crystal & space group & system & method & result \\
\hline
tetragonal F$_{11}$Pd$_2$Y & No. 140 & - & HSE06 hybrid DFT & theoretical VBM–CBM gap 3.37 eV \\
tetragonal BeLa$_2$Sb$_4$ & No. 115 & - & r2SCAN+rVV10 & optical reflectivity R at 450 nm 42 %; optical reflectivity R at 550 nm 43 %; optical reflectivity R at 633 nm 44 %; optical reflectivity R at 650 nm 43 % \\
KPbFe2Cl8 & P1 & - & r2SCAN+U+rVV10 & energy above the convex hull 69 meV per atom; volumetric mass density 3.19 g/cm3; DFT+SOC formation energy -1.302 eV per atom \\
LaAgAl4Ge2 & R-3m & - & r2SCAN meta-GGA & Im ε$_{inter}$ at ħω = 0.5 eV 27; Im ε$_{inter}$ at ħω = 0.75 eV 17; Im ε$_{inter}$ at ħω = 1 eV 18; Im ε$_{inter}$ at ħω = 1.25 eV 16; Im ε$_{inter}$ at ħω = 1.5 eV 16; Im ε$_{inter}$ at ħω = 2 eV 23 \\
tetragonal AgCuGa$_2$Se$_4$ & No. 82 & - & HSE06 + SOC & intrinsic Seebeck coefficient at 900 K -522 μV/K \\
tetragonal AgAuGa$_2$Se$_4$ & No. 82 & uniaxial strain ε = +1.5% along [100] & HSE06 hybrid DFT & theoretical VBM–CBM gap 0.80 eV \\
tetragonal HfSb$_3$Sc$_2$ & No. 139 & - & r2SCAN+rVV10 & mean Bader charge on scandium atoms 1.56 e; mean Bader charge on hafnium atoms 1.59 e; mean Bader charge on antimony atoms -1.57 e \\
tetragonal Ba$_2$OSe & No. 122 & - & r2SCAN+rVV10 & theoretical smallest valence-to-conduction band separation at the same k-point 3.00 eV \\
cubic MoOsTa$_2$ & No. 225 & cell parameters taken from Ta$_2$MoFe & HSE06 hybrid DFT & density of states N(E) averaged over approximately E$_F$ ± 0.2 eV 0.197 states/eV per atom; mean Fermi speed 4.102 10⁵ m/s \\
orthorhombic AlGa$_2$Pt & No. 63 & - & r2SCAN meta-GGA & principal EFG component V$_{zz}$ at the Ga site -1.93 ×10²¹ V/m²; quadrupole asymmetry parameter for gallium 0.77; Ga NQCC (absolute value) 7.97 MHz; highest pure quadrupole resonance frequency of gallium 4.36 MHz; principal EFG component V$_{zz}$ at the Al site 4.52 ×10²¹ V/m²; quadrupole asymmetry parameter for aluminum 0.83 \\
TiVMnFe & P4mm & - & r2SCAN meta-GGA & logarithmic volume derivative of the magnetic moment 2.70; bulk modulus under hydrostatic loading 86.3 GPa \\
Zr2As & Pnma & - & r2SCAN meta-GGA & average volume per atom 19.9 A^3/atom \\
orthorhombic CsGdMnTe$_3$ & No. 63 & - & r2SCAN+rVV10 & mean Bader charge on cesium atoms 0.79 e; mean Bader charge on gadolinium atoms 1.75 e; mean Bader charge on manganese atoms 0.89 e; mean Bader charge on tellurium atoms -1.14 e \\
orthorhombic Au$_3$Cu$_2$Zn$_4$ & No. 71 & - & r2SCAN meta-GGA & mean Bader charge on copper atoms 0.18 e; mean Bader charge on gold atoms -0.60 e; mean Bader charge on zinc atoms 0.36 e \\
triclinic C$_{10}$H$_8$Cl$_2$AgI$_2$N$_2$ & No. 2 & -3.6% (001) biaxial strain & HSE06+D3(BJ) & density of states N(E) averaged over approximately E$_F$ ± 0.4 eV 0.098 states/eV per atom; energy difference ΔE with respect to the unstrained lattice 3.196 meV per atom; mean in-plane stress (negative in compression) -1.163 GPa \\
V2Mo2S4Te3Se & Pm & - & TM & density of states N(E) averaged over approximately E$_F$ ± 0.4 eV 0.294 states/eV per atom; near-E$_F$ spin polarization -36.20 %; largest atomic spin magnetic moment 0.847 Bohr magnetons \\
orthorhombic PtSbSi & No. 61 & - & HSE06+D3 & ω$_{max}$(Γ) in HSE06 without LO-TO splitting 469 cm^-1 \\
AgCu2TeS & P21/m & - & r2SCAN meta-GGA & optical reflectivity R at 450 nm 26 %; optical reflectivity R at 550 nm 23 %; optical reflectivity R at 633 nm 13 %; optical reflectivity R at 650 nm 11 % \\
strontium vanadate chlorapatite (ClO$_{12}$Sr$_5$V$_3$) & - & - & r2SCAN meta-GGA & bulk modulus K 62 GPa \\
Sc2NiSi & P21/m & - & r2SCAN meta-GGA & C$_{46}$ 2.6 GPa \\
monoclinic Cd$_2$O$_6$Rb$_3$Sb & No. 12 & - & r2SCAN meta-GGA & theoretical smallest valence-to-conduction band separation at the same k-point 2.48 eV; theoretical band gap in the presence of spin-orbit coupling 2.31 eV \\
hexagonal EuAu$_3$(CN)$_6$·3H$_2$O & No. 193 & - & r2SCAN+rVV10 & mean Bader basin volume V$_{Bader}$ of Eu 15.2 Å^3; mean Bader basin volume V$_{Bader}$ of Au 23.4 Å^3; mean Bader basin volume V$_{Bader}$ of C 10.8 Å^3; mean Bader basin volume V$_{Bader}$ of O 16.8 Å^3; mean Bader basin volume V$_{Bader}$ of N 18.5 Å^3; mean Bader basin volume V$_{Bader}$ of H 2.0 Å^3 \\
mullite-type Bi$_2$Al$_4$O$_9$(010)/cubic Cu$_3$NbS$_4$(110) heterojunction & - & - & r2SCAN+rVV10 with HSE06 band edges & band offset VBM(film) − VBM(substrate) -1.60 eV \\
FeRuRhGe & F-43m & - & r2SCAN meta-GGA & formation energy per atom -0.32 eV per atom \\